Simulation summary

r2SCAN gives EuRh2Ge2 (I4/mmm) a bulk modulus of 107 GPa.

r2SCAN predicts that Ca2GaAl3 (Pmm2) has a bulk modulus of 44 GPa.

r2SCAN+rVV10 predicts that C2H4N8O2Rb2 (P21/c) has a bulk modulus of 27 GPa.

r2SCAN+U gives CuTi2O5 (C2/c) a bulk modulus of 174 GPa.

r2SCAN gives Mg2NiAu (P4/mmm) a bulk modulus of 92 GPa.

SevenNet-0 (machine-learned potential) predicts that Mn2NbS4 (C2/m) has a bulk modulus of 88 GPa.

r2SCAN gives LaCoNiP2 (I-4m2) a bulk modulus of 120 GPa.

r2SCAN gives Pb6SiGeO2 (P4/mmm) (lattice parameters set to Ca6SiGeO2 values) a bulk modulus of 120 GPa.

r2SCAN predicts that FeRh2Ir2 (Immm) has a bulk modulus of 284 GPa.

r2SCAN predicts that W3Si4 (I4/mmm) has a bulk modulus of 248 GPa.

r2SCAN predicts that HfTa3V8 (P3m1) has a bulk modulus of 194 GPa.

r2SCAN predicts that Ba3In2O5Te (P4/mmm) has a bulk modulus of 77 GPa.

r2SCAN gives Ni2Ir (C2/m) a bulk modulus of 246 GPa.

Experimentally, VN (B1, Fm-3m) has a bulk modulus of 268 GPa (film on MgO substrate, may not reflect bulk value). BLYP gives rock-salt VN a bulk modulus of 257 GPa.

PET-MAD-S 1.6 (machine-learned potential) predicts that BaAg2AlSe4 (I222) (remark: doubtful) has a bulk modulus of 46 GPa.

r2SCAN gives SrPd2GaSn (P4/nmm) a bulk modulus of 83 GPa.

PBEsol predicts that BeHg2ZnTe4 (R3m) has a bulk modulus of 46 GPa.

r2SCAN predicts that Ti2NiPtGe2 (P-4m2) has a bulk modulus of 162 GPa.

HSE06 predicts that Hf2V3Mn (R-3m) has a bulk modulus of 179 GPa.

r2SCAN predicts that NiMnSe2 (P-3m1) has a bulk modulus of 81 GPa.

r2SCAN+rVV10 gives monoclinic GeAs a bulk modulus of 34 GPa.

r2SCAN+U predicts that YCo3O6 (C2/m) has a bulk modulus of 170 GPa.

r2SCAN predicts that LaCu4As2 (P42/mnm) has a bulk modulus of 104 GPa.

r2SCAN gives Mg4CdSe5 (P3m1) a bulk modulus of 50 GPa.

r2SCAN predicts that YPd2F8 (C2/m) has a bulk modulus of 41 GPa.

r2SCAN+rVV10 predicts that SrLaPS (R3m) has a bulk modulus of 62 GPa.

r2SCAN+rVV10 predicts that GaAlTe3 (Cc) has a bulk modulus of 31 GPa.

r2SCAN gives VCr2Si6 (C222) a bulk modulus of 203 GPa.

r2SCAN predicts that V4Ru3Rh (P4/mmm) has a bulk modulus of 245 GPa.

r2SCAN+rVV10 predicts that Li2Mg2Hg3Al2S9 (P1) has a bulk modulus of 55 GPa.

r2SCAN predicts that Zr2As3Se (P4mm) has a bulk modulus of 116 GPa.

r2SCAN predicts that SrIn2Al2 (I4/mmm) has a bulk modulus of 50 GPa.